DFT results

[r2SCAN+rVV10 with HSE06 band edges] R-3m PtCoO2(0001) on P63mc AlN(11-20) (remark: this method failed a lab check: a barrier's change between two metals on one substrate): electron barrier height = 3.94 eV, hole barrier height = 1.70 eV